Q: What does DFT-r2SCAN give for Zr2ZnB2 [Cmmm, #65]?
A: The distance to the convex hull is 6 meV per atom, the cohesive energy per atom is 5.81 eV/atom, the DOS(EF) is 0.21 per eV per atom, the unenhanced Sommerfeld coefficient γ is 2.40 mJ/(mol K²) and the ρ is 6.59 g cm⁻³.

Task: estimate the DFT-r2SCAN result for K2LiBO3 [C2, #5].
Answer: phonon entropy Sph(50 K) 14.7 J/(mol K), phonon entropy Sph(100 K) 47.6 J/(mol K), phonon entropy Sph(200 K) 106.4 J/(mol K), phonon entropy Sph(298 K) 151.9 J/(mol K), phonon entropy Sph(600 K) 251.3 J/(mol K) and phonon entropy Sph(1000 K) 333.9 J/(mol K)